Simulation summary

Ca2Ni4GaP3 (space group P-4m2) | r²SCAN | 3d-projected local density of states at the Fermi level per eV per calcium atom: 0.34 | 3d-projected local density of states at the Fermi level per eV per nickel atom: 0.70 | 4s-projected local density of states at the Fermi level per eV per gallium atom: 0.056 | 4p-projected local density of states at the Fermi level per eV per gallium atom: 0.36 | 3p-projected local density of states at the Fermi level per eV per phosphorus atom: 0.43
Ag2PO3F (space group No. 15), point defect Cd_Ag, site 4a at 0 0 0 | r²SCAN with HSE06 band edges (remark: further charges may be stable) | (+/0) level relative to the valence band maximum: 2.58 eV | (+/0) level's depth below the conduction band minimum: 0.09 eV
SrFeGe3 (space group No. 107) | r²SCAN | shear elastic modulus: 37.6 GPa | tensile modulus: 95.6 GPa | Poisson's ratio ν: 0.27 | ρ: 6.02 g cm⁻³ | bulk modulus B: 69.2 GPa | universal anisotropy index A^U: 0.02
BaTiS3 (space group No. 65) | GGA-PBEsol | frequency of the lowest Γ-point optical mode (negative values denote imaginary frequencies): -117.9 1/cm
C10H11NO2 (space group No. 2) | r²SCAN+rVV10 shifted to the HSE06 gap | n_∞: 1.80 | high-frequency dielectric constant ε_∞: 3.23 | real part of the complex refractive index at 589 nm: 1.86 | long-wavelength birefringence: 0.416 | Δn(589 nm): 0.487 | V_d: 15
Np2PuF11 (space group Ibam) | r²SCAN+U | modulus of the Np atomic spin moment with SO coupling: 2.48 Bohr magnetons | modulus of the Pu atomic spin moment with SO coupling: 4.26 Bohr magnetons | total spin mag. moment incl. SO coupling: 10.58 μB per formula unit
CsLuScF7 (space group No. 38) | GGA-PBEsol | frequency of the lowest Γ-point optical mode (negative values denote imaginary frequencies): 55.37 1/cm | average high-frequency dielectric constant: 2.487 | orientationally averaged refractive index in the long-wavelength limit: 1.577
amorphous Si82Mg18 oxynitride with 15% N | r²SCAN+rVV10 (remark: a learned potential made the glass; the cells have voids) | average Mg Born effective charge Z*: 2.02 e | average N Born effective charge Z*: -2.00 e | average O Born effective charge Z*: -1.70 e | average Si Born effective charge Z*: 3.15 e
Na3MoF6 (space group No. 14) | r²SCAN+U | ΔH_f: -2.96 eV atom⁻¹
Ti-terminated Ti2GaC (0001) (211 MAX type) covered by NiAl (110) | r²SCAN+rVV10 | work of separation (WoS): 4.19 J m-2 | work of adhesion W_ad (at most 2γ_metal): 4.00 J m-2 | angle of contact: 0 ° | interfacial separation: 2.27 Å
SrCaCu2As2 (space group P-3m1), (10-11) surface, ending in half a plane of Ca over Cu, from the bulk band edges | HSE06 | surface ionization potential: 2.41 eV
RuPS (space group No. 4) | r²SCAN | V/N: 15.1 Å³ per atom
Mn6Ge2P (space group No. 189) | r²SCAN | incompressibility: 146 GPa
MnAs2S4 (space group No. 12), at 300 K | r²SCAN+rVV10 | frequency below which phonons contribute 50% of κ_L in 100 nm grains: 54 1/cm | frequency below which phonons contribute 90% of κ_L in 100 nm grains: 159 1/cm
LaBi2O4Br (space group No. 123), -1.6% uniaxial strain along [100] | r²SCAN | calculated min. direct gap: 2.268 eV
β-Zr2N2S, electrons as charge carriers | r²SCAN with spin–orbit coupling (remark: The undoped crystal's own electrons and holes change the coefficient by 10 μV/K or more up to 10¹⁸ per cm³ at 900 K, and the second set's often at heavier doping and lower temperature too. Those values hang on the gap, and on giving electrons and holes the same relaxation time. r2SCAN usually makes a gap too narrow. HSE06 gives these bands a gap of 1.43 eV) | highest power factor normalised by the relaxation time at 300 K: 6.2 ×10¹⁰ W/(m K² s) | highest power factor normalised by the relaxation time at 600 K: 16 ×10¹⁰ W/(m K² s) | highest power factor normalised by the relaxation time at 900 K: 29 ×10¹⁰ W/(m K² s)
silicon phosphorus calcium oxide glass (P/(Si+P+Ca) = 0.17, Ca/(Si+P+Ca) = 0.14) | r²SCAN+rVV10 (remark: a learned potential made the glass; this method failed its lab check; its conductivities tend to be low) | thermal conductivity at 300 K from Allen-Feldman theory: 0.827 W/(m·K) | heat diffusivity at 300 K: 0.462 mm²/s
Sm2Pd2Pb (space group No. 127) | r²SCAN | mean ε2 over 800–2500 nm (interband only, no Drude term): 35
antifluorite Mg2Sn (space group No. 225) | r²SCAN+rVV10, corrected for spin-orbit coupling | ΔH_f: -0.26 eV atom⁻¹ [observed: formation enthalpy -76.57 kJ/mol, or -0.2645 eV/atom]
Hf2CoCu (space group No. 123) | r²SCAN | V/N: 16.3 Å³ per atom
Ba(SCN)Cl·H2O (space group No. 62) | r²SCAN+rVV10 | exfoliation energy per unit area: 34.6 meV/Å^2 | E_exf: 60 meV/atom | rigid-layer exfoliation energy: 42.5 meV/Å^2 | ionisation energy of the monolayer: 6.32 eV
BeCN2 (space group No. 14) | AFQMC on cohesion (against r²SCAN) | AFQMC correction to E_coh: -0.08 eV atom⁻¹
aluminum hafnium silicon oxide glass (Al0.76Hf0.15Si0.09O1.62) | r²SCAN+rVV10 (remark: a learned potential made the glass) | high-frequency dielectric constant ε_∞: 3.01 | static permittivity ε_s: 9.85
Co2VGe (space group No. 225) | r²SCAN | maximum local moment m_max: 1.20 Bohr magnetons | spontaneous magnetization: 0.75 T | magnitude of the spin polarization at the Fermi level: 100 % | energy advantage of parallel spin alignment over the best alternative arrangement: 95 meV per magnetic atom